When Zr$_{2}$NbGa$_{2}$ (space group P4/mbm) is calculated with r2SCAN meta-GGA (remark: The state that began with all its spins parallel has lost its moments, and lies 14 meV per spin above this order in r2SCAN, which is far less than parallel spins do in the model. So its spins don't follow the model, and none of these values can be relied on), the asymptotic Curie temperature is -88 K and the width of the magnon spectrum is 134 meV.
When ordered CoGa$_{0.5}$Al$_{0.5}$ (space group Fm$\bar{3}$m) is calculated with r2SCAN meta-GGA, the asymptotic Curie temperature is -206 K.
We ran r2SCAN meta-GGA on V$_{2}$Rh$_{3}$Pt$_{4}$ (space group C2/m) and found that its asymptotic Curie temperature is 67 K.
When Rb$_{2}$Ni(H$_{2}$P$_{2}$O$_{7}$)$_{2}$·2H$_{2}$O (space group P$\bar{1}$) is calculated with r2SCAN+U, the asymptotic Curie temperature is -0.34 K.
When Sr2TiRuO6 (space group P4/mmm) is calculated with r2SCAN meta-GGA, the asymptotic Curie temperature is 407 K. Measurements on SrRu0.5Ti0.5O3 (alloy) find a Curie-Weiss temperature of 138.6 K (polycrystal, Curie-Weiss fit).
When Co$_{3}$NbO$_{8}$ (space group Cc) is calculated with r2SCAN+U, the asymptotic Curie temperature is -12 K.
We ran r2SCAN meta-GGA on CsOs(PO$_{4}$)$_{2}$ (space group P$\bar{3}$) and found that its asymptotic Curie temperature is -181 K.
When NiRh$_{3}$ (space group Pmmm) is calculated with r2SCAN meta-GGA, the asymptotic Curie temperature is 241 K.
When Cu$_{6}$InO$_{8}$ (space group Fm$\bar{3}$m) is calculated with r2SCAN meta-GGA, the asymptotic Curie temperature is -130 K.
When C15H13MnNO5 (space group P-1) is calculated with r2SCAN+rVV10, the asymptotic Curie temperature is -19 K.
We ran r2SCAN meta-GGA on MnMo$_{2}$S$_{4}$ (space group C2/m) and found that its asymptotic Curie temperature is -293 K.
When C$_{2}$H$_{6}$MnO$_{6}$ (space group P2$_{1}$/c) is calculated with r2SCAN+U+rVV10, the asymptotic Curie temperature is -4.8 K.
When CoSb$_{2}$O$_{6}$ (space group P$\bar{3}$1m) is calculated with r2SCAN+U, the asymptotic Curie temperature is -23 K.
When CoMnTe (space group Cmcm) is calculated with r2SCAN meta-GGA (remark: With all its spins parallel, the crystal lies 21 meV per spin above this order in r2SCAN+rVV10, which is far less than in the model. So its spins don't follow the model, and none of these values can be relied on), the asymptotic Curie temperature is -1260 K.
We ran r2SCAN+U on BaMnF$_{6}$ (space group R$\bar{3}$m) and found that its asymptotic Curie temperature is -1.2 K.
When Ni$_{2}$Mn$_{3}$O$_{8}$ (space group Pmn2$_{1}$) is calculated with r2SCAN meta-GGA, the asymptotic Curie temperature is -190 K and the width of the magnon spectrum is 123 meV.
We ran r2SCAN+U on SrCoAsO6 (space group P312) and found that its asymptotic Curie temperature is -6.6 K.
We ran r2SCAN meta-GGA on CaCo$_{2}$SbN (space group Cmcm) (remark: The state that began with all its spins parallel has lost its moments, and lies 41 meV per spin above this order in r2SCAN, which is far less than parallel spins do in the model. So its spins don't follow the model, and none of these values can be relied on) and found that its asymptotic Curie temperature is -1040 K.
We ran r2SCAN+U+rVV10 on Rb$_{2}$KTiCl$_{6}$ (space group Immm) and found that its asymptotic Curie temperature is -0.51 K.
When KMgMoCl$_{6}$ (space group P$\bar{3}$1c) is calculated with r2SCAN+U+rVV10, the asymptotic Curie temperature is -1.5 K.
When FrKMnCl$_{4}$ (space group P2$_{1}$/m) is calculated with r2SCAN+U+rVV10, the asymptotic Curie temperature is -3.3 K.
When ABW-type CsCoPO$_{4}$ (space group P2$_{1}$/c) is calculated with r2SCAN+U, the asymptotic Curie temperature is -7.7 K.
We ran r2SCAN+U+rVV10 on ordered Cs$_{0.5}$K$_{0.5}$FeCl$_{4}$ (space group C2/m) and found that its asymptotic Curie temperature is -2.4 K.